Calculations on CaO3Pd [P6_322] with r2SCAN yield a cell volume of 135.3 Å³ and a number of atoms in the cell of 10. With PBEsol, we obtain for C2NbSi [P3m1] a cell volume (4 atoms) of 48.65 Å³. Calculations on Ba3InLaO12W2 [R3m] with r2SCAN yield a cell volume (hexagonal axes, Z = 3) of 786.0 Å³. With r2SCAN, we obtain for Br5Fr2Li3 [C2/m] a cell volume of 651.1 Å³, a number of atoms in the cell of 20 and a volume per atom of 32.56 Å³. Calculations on GaO3Sc [C2/m] with r2SCAN yield a cell volume of 235.6 Å³, a number of formula units Z of 4 and a volume per atom of 11.78 Å³. With r2SCAN, we obtain for rock salt AsZr a cell volume of 162.7 Å³ and a number of formula units Z of 4. With r2SCAN, we obtain for TiIrPtCo [Pmmm] a cell volume of 54.00 Å³ and a number of formula units Z of 1. With LDA, we obtain for AgCl6IrK2 [P-3m1] a cell volume (10 atoms) of 248.7 Å³. With SevenNet-l3i5 (machine-learned potential), we obtain for Cu2LiP2 [I4/mmm] a cell volume of 143.5 Å³, a number of formula units Z of 2 and a volume per atom of 14.35 Å³. Calculations on Ni9Si2W [P4/mmm] with r2SCAN yield a cell volume of 130.2 Å³, a number of formula units Z of 1 and a volume per atom of 10.85 Å³. Calculations on Cu2MnSe4Zr [Fmm2] with PBEsol yield a cell volume of 725.1 Å³ and a number of formula units Z of 4. With r2SCAN, we obtain for BaKSb [F-43m] a cell volume of 560.9 Å³ and a number of formula units Z of 4. With rev-vdW-DF2, we obtain for Se4SnV [P2/m] a cell volume of 138.5 Å³ and a number of atoms in the cell of 6. Calculations on ferroelectric LiNbO3 [R3c] with r2SCAN-L yield a cell volume (hexagonal axes, 30 atoms) of 316.2 Å³ and a volume per atom of 10.54 Å³. With MS0, we obtain for Hg2Mg2SSeTe2 [Amm2] a cell volume of 477.4 Å³ and a number of formula units Z of 2. With r2SCAN, we obtain for CdMgTe2 [R3m] a cell volume (hexagonal axes) of 414.8 Å³ and a number of formula units Z of 3. Calculations on Hg2SeTe3Zn2 [P3m1] with HISS yield a cell volume (8 atoms) of 240.8 Å³ and a volume per atom of 30.10 Å³. With PBEsol, we obtain for Ag2AuMg3Y3 [Amm2] a cell volume of 401.5 Å³, a number of atoms in the cell of 18 and a volume per atom of 22.31 Å³. Calculations on As2CaCu2 [P-3m1] with r2SCAN yield a cell volume of 95.52 Å³ and a number of formula units Z of 1. Calculations on Al5As3Sb2 [Cm] with PET-OMat-S+D3(BJ) (machine-learned potential) yield a cell volume of 503.0 Å³ and a number of formula units Z of 2. With HSE12s, we obtain for Ba2Sr4Te5S [P-1] a cell volume of 454.0 Å³ and a number of formula units Z of 1. With LDA, we obtain for 1T-PdS2 (remark: doubtful: it relaxed to a cell whose proportions differ from the given one's by over 8%) a cell volume of 47.74 Å³ and a number of formula units Z of 1. Calculations on In2O6SnSr [R-3] with PBEsol yield a cell volume (hexagonal axes, 30 atoms) of 464.5 Å³. With r2SCAN, we obtain for N9Si3Y5 [Cmce] a cell volume of 1718 Å³ and a number of formula units Z of 8.